formula & space group & method & computed bandgap energy [eV] \\
\hline
ZnSnN$_{2}$ & R$\bar{3}$m & DSH & 1.71 \\
Nb3TeBr3Cl4 & P3m1 & DD-r2SCANH with spin-orbit coupling & 1.87 \\